DFT results

NaBiO3 (0001) on tetragonal BaTiO3 (100) by r2SCAN+rVV10 with HSE06 band edges -> valence offset (film less substrate) -1.50 eV, conduction offset (film less substrate) -2.14 eV
AuGaI3Br (P1) by r2SCAN+rVV10 -> hole mass (at 4° from c) 0.45 m_e, hole mass (at 10° from [1−10]) 4.9 m_e, hole mass (at 20° from [111]) 8.5 m_e
CaLaPt10 (Pmmm) by DFT-r2SCAN -> quadrupole coupling size (La) 69.8 MHz, highest NQR line (La) 14.9 MHz
ZrHf2B6 (P6/mmm) by PET-OMat-S (machine-learned potential) -> volume 10.1 Å³/atom